First-principles data

Mn3GeO5 [P-42_1m] by r2SCAN => total spin moment 0.00 μB/formula unit
Fe5CoPd4 [Cmmm] by PBEsol (remark: another spin order may be lower) => net magnetic moment 16.88 μB/formula unit
HfV4Mo [F-43m] by r2SCAN => magnetic moment per formula unit 0.41 μB
K3MnS4 [Fmm2] by PBE => total magnetic moment 0.00 μB/formula unit
Tc6N [P-31m] by r2SCAN => total magnetic moment per formula unit 0.00 μB
β-silver gallium oxide by r2SCAN => net moment per formula unit 0.00 μB
GaAl4P5 [Cmc2_1] by r2SCAN+rVV10 => total magnetic moment 0.00 μB per formula unit
Sn5W8O22 [P6_3/m] by HSE06 => net magnetic moment 0.00 μB per formula unit
Li2NH [Pnma] by HSE06 => total spin moment 0.00 μB/formula unit
cubic potassium hexafluorosilicate by r2SCAN => magnetic moment 0.00 μB per formula unit
CoNiPd2 [P-6m2] by HSE06 (remark: another spin order may be lower) => net magnetic moment 3.61 μB per formula unit
TaHS2 [P3m1] by r2SCAN+rVV10 => net magnetic moment 0.00 μB per formula unit
KFeSi2O6 [Fdd2] by PBE => total spin moment per formula unit 0.00 μB
LaBe2Al [Cmmm] by r2SCAN => net magnetisation per formula unit 0.00 μB
NaSr4Sc2B8O18ICl2 [P4_2nm] by r2SCAN => total spin moment 0.00 μB/formula unit
Na2ZnF4 [Pbam] by r2SCAN => net magnetisation 0.00 μB per formula unit
CeTh2S3 [P-3m1] by r2SCAN => net moment 0.00 μB/formula unit
Mg2P2O7·3H2O [P1] by r2SCAN => total spin moment 0.00 μB/formula unit
LaAg3Ni4O12 [Im-3] by r2SCAN => total magnetic moment 4.0 μB/formula unit
L21 CeAu2In by WC (remark: other calculations of this phase find no net moment) => net magnetic moment 0.56 μB/formula unit
CoCrO(PO4) [P4_122] by r2SCAN+U => total magnetic moment per formula unit 0.00 μB
ZnCoFe4O8 [F-43m] by r2SCAN+U => magnetic moment 17.00 μB/formula unit
TaCrIr6 [P4/mmm] by MS2 (remark: another spin order may be lower) => net moment 1.55 μB/formula unit
MnFe2Ni2 [R-3m] by LDA (remark: another spin order may be lower) => total magnetic moment per formula unit 8.88 μB